Simulation summary

Mg₁₄CrCu (#38) by r²SCAN => energy above hull 74 meV/atom, cohesive energy 1.90 eV/atom, states at Fermi level 0.33 per eV per atom, unenhanced Sommerfeld coefficient 12.5 mJ/(mol K²), density 2.25 g/cm³